DFT results

Ba$_5$Sb$_9$ (space group Fdd2) by r2SCAN+rVV10 => volume of the unit cell (112 atoms) 4217 Å³, volume per atom 37.65 Å³